{"formula": "ZnBa2N2", "sg": "I4/mmm", "case": "at 300 K", "xc": "r2SCAN", "50% thermal conductivity accumulation frequency at 100 nm grain size [cm^-1]": 72, "90% thermal conductivity accumulation frequency at 100 nm grain size [cm^-1]": 275}
{"formula": "SrLiAs", "sg": "Pnma", "case": "at 300 K", "xc": "r2SCAN", "50% thermal conductivity accumulation frequency at 100 nm grain size [cm^-1]": 67, "90% thermal conductivity accumulation frequency at 100 nm grain size [cm^-1]": 124}
{"formula": "monoclinic MgB12C2", "case": "at 300 K", "xc": "r2SCAN", "50% thermal conductivity accumulation frequency at 100 nm grain size [cm^-1]": 272, "90% thermal conductivity accumulation frequency at 100 nm grain size [cm^-1]": 513}
{"formula": "TiHfCa2O6", "sg": "P21/c", "case": "at 600 K", "xc": "r2SCAN", "50% thermal conductivity accumulation frequency at 100 nm grain size [cm^-1]": 83, "90% thermal conductivity accumulation frequency at 100 nm grain size [cm^-1]": 311}
{"formula": "sodium cadmium phosphate (NaCdPO4)", "sg": "Pnma", "case": "at 600 K", "xc": "r2SCAN", "50% thermal conductivity accumulation frequency at 100 nm grain size [cm^-1]": 61, "90% thermal conductivity accumulation frequency at 100 nm grain size [cm^-1]": 237}
{"formula": "ytterbium orthoaluminate (YbAlO3)", "sg": "Pnma", "case": "at 600 K", "xc": "r2SCAN", "50% thermal conductivity accumulation frequency at 100 nm grain size [cm^-1]": 83, "90% thermal conductivity accumulation frequency at 100 nm grain size [cm^-1]": 471}
{"formula": "FeRb2F5", "sg": "Pnma", "case": "at 300 K", "xc": "r2SCAN+U", "50% thermal conductivity accumulation frequency at 100 nm grain size [cm^-1]": 43, "90% thermal conductivity accumulation frequency at 100 nm grain size [cm^-1]": 239}
{"formula": "VCsI3", "sg": "P63/mmc", "case": "at 300 K", "xc": "r2SCAN+U+rVV10", "50% thermal conductivity accumulation frequency at 100 nm grain size [cm^-1]": 33, "90% thermal conductivity accumulation frequency at 100 nm grain size [cm^-1]": 107}
{"formula": "olivine-type Mg2GeS4", "case": "at 600 K", "xc": "r2SCAN", "50% thermal conductivity accumulation frequency at 100 nm grain size [cm^-1]": 65, "90% thermal conductivity accumulation frequency at 100 nm grain size [cm^-1]": 158}
{"formula": "pyrophanite (manganese titanate)", "case": "at 600 K", "xc": "r2SCAN+U", "50% thermal conductivity accumulation frequency at 100 nm grain size [cm^-1]": 96, "90% thermal conductivity accumulation frequency at 100 nm grain size [cm^-1]": 285}
{"formula": "MnSrPF", "sg": "P4/nmm", "case": "at 600 K", "xc": "r2SCAN", "50% thermal conductivity accumulation frequency at 100 nm grain size [cm^-1]": 83, "90% thermal conductivity accumulation frequency at 100 nm grain size [cm^-1]": 173}
{"formula": "ZrMgY2O6", "sg": "P21/c", "case": "at 300 K", "xc": "r2SCAN", "50% thermal conductivity accumulation frequency at 100 nm grain size [cm^-1]": 80, "90% thermal conductivity accumulation frequency at 100 nm grain size [cm^-1]": 294}